Q: What does r2SCAN+rVV10 give for sodium fluoride (100) with a bcc tungsten(100) overlayer (remark: this method failed a lab check: work of separation)?
A: The work of separation is 1.32 J/m².

Task: estimate the r2SCAN result for Mg6In5Sn (space group Cmmm).
Answer: absorption of a small sphere in water (400 to 700 nm) 6.3 μm²/μm³ and absorption of a small sphere in water (700 to 1350 nm) 2.9 μm²/μm³

Q: What does HSE03 give for the (1 0 1) surface plane of Ta₅Rh₄Pd (space group P4/mmm) (8.4 Å film)?
A: The density of states within about 0.2 eV of the Fermi level is 0.628 states/eV per atom.

Q: What does r2SCAN shifted to the HSE06 gap give for Sc3IrO7 (space group C2221)?
A: The refractive index at 589 nm (along a) is 2.82, the refractive index at 589 nm (along b) is 2.53 and the refractive index at 589 nm (along c) is 2.72.